According to r2SCAN meta-GGA, La5Ir2Pt2 (Cmce) has a width of hyperbolic range of 0.00 eV and a mean interband ε2 from 800 to 2500 nm of 47.

According to HSE06 hybrid DFT, a sulfur self-interstitial in Ca3SeS2 (P-3m1) (remark: further charges may be stable) has a transition level above valence band (+2/0) of 0.13 eV and a transition level below conduction band (+2/0) of 2.97 eV.

According to r2SCAN meta-GGA, Ti6MoRu5 (Immm) has a mean Bader basin volume (Ti) of 9.3 Å³, a mean Bader basin volume (Mo) of 18.8 Å³ and a mean Bader basin volume (Ru) of 20.0 Å³.

At the r2SCAN meta-GGA level, WTeS (F-43m) shows a states at the Fermi level of 0.68 per eV per atom.

According to r2SCAN meta-GGA, LaAu2Sn (Fm-3m) has a bulk modulus of 86 GPa.

According to r2SCAN+U, MgFeSn2O6 (P1) has a shear modulus of 65.9 GPa, a Young's modulus of 174 GPa, a Poisson ratio of 0.32, a density of 5.97 g/cm³, a hydrostatic bulk modulus of 158 GPa and a universal anisotropy index of 0.53.

At the r2SCAN meta-GGA level, CaIn12Sn6 (R-3) shows a states at Fermi level with spin-orbit coupling of 0.46 per eV per atom.

According to r2SCAN+U+rVV10, RbMgMoCl6 (P312) has a field gradient Vzz (Rb) of -3.75 ×10²¹ V/m², a field gradient's asymmetry (Rb) of 0.00, a quadrupole coupling size (Rb) of 12.1 MHz, a highest NQR line (Rb) of 6.05 MHz, a field gradient Vzz (Mg) of 0.095 ×10²¹ V/m² and a field gradient's asymmetry (Mg) of 0.00.